| crystal | space group | functional | molar heat capacity Cp at room temperature using a machine-learning force field [J/(mol K)] | measured |
|---|---|---|---|---|
| hexagonal Cu₃Sb (tricopper antimonide) | P6₃/mmc | a learned potential, quasi-harmonic to first order, at constant pressure, on a structure that the potential relaxed and DFT didn't | 100.8 | Cu3Sb (phase not stated): heat capacity = 100 J/(mol K) (290 to 373 K, mean over 17-100 C) |
| CaCo2B2 | I4/mmm | a learned potential, quasi-harmonic to first order, at constant pressure, on a structure that the potential relaxed and DFT didn't | 97.0 | - |
| rhombohedral CaZrN₂ | R3̄m | PET-OMAD, quasi-harmonic to first order, at constant pressure (on a structure that the potential relaxed and DFT didn't) | 80.8 | - |
| tetragonal NaCuIn₂S₄ | I4̄ | PET-OMAD, quasi-harmonic to first order, at constant pressure (on a structure that the potential relaxed and DFT didn't) | 184.8 | - |
| hexagonal CaHgGe | P6̄2m | PET-OMAD, quasi-harmonic to first order, at constant pressure (on a structure that the potential relaxed and DFT didn't) | 75.0 | - |
| half-Heusler ScPtSb | F-43m | PET-OMAD, quasi-harmonic to first order, at constant pressure (on a structure that the potential relaxed and DFT didn't) | 72.0 | - |
| monoclinic Li₂CoSiO₄ (lithium cobalt silicate) | Pc | PET-OMat, quasi-harmonic to first order, at constant pressure (on a structure that the potential relaxed and DFT didn't) | 144.0 | - |
| tetragonal Ir₅Zn₂GaB₂ | P4/mbm | a learned potential, quasi-harmonic to first order, at constant pressure, on a structure that the potential relaxed and DFT didn't | 225 | - |
| HfZr | Pmma | PET-OMAD, quasi-harmonic to first order, at constant pressure (on a structure that the potential relaxed and DFT didn't) | 49.0 | - |
| tetragonal NaAgTe | P4/nmm | a learned potential, quasi-harmonic to first order, at constant pressure, on a structure that the potential relaxed and DFT didn't | 76.8 | - |
| Ba4Mo13O14N7 | P4/mmm | a learned potential, quasi-harmonic to first order, at constant pressure, on a structure that the potential relaxed and DFT didn't | 749 | - |
| hexagonal LiMgGa₄ | P6̄m2 | PET-OMAD, quasi-harmonic to first order, at constant pressure (on a structure that the potential relaxed and DFT didn't) | 148.8 | - |